Calculated properties

Q: What does r2SCAN+D4 give for UO (Fm-3m, No. 225)?
A: The unit-cell volume is 115.0 Å³ and the number of atoms in the cell is 8.

Q: What does r2SCAN+rVV10 give for TaMoSe4 (Pmmn, No. 59)?
A: The cell volume is 258.1 Å³ and the number of formula units Z is 2.